Simulation summary

We ran r²SCAN on the Si supercell with 2 B inserted, 3 Si deleted and a net charge of −1 (structure no. 489986) and found that its energy relative to the starting structure is -0.38 eV.